DFT results

With r²SCAN, we obtain for monoclinic Bi1 Na1 O8 S2 (space group #11) a nearest-neighbour bond length d(S–O) of 1.45 angstrom, a nearest-neighbour bond length d(Bi–O) of 2.35 angstrom and a nearest-neighbour bond length d(Na–O) of 2.38 angstrom.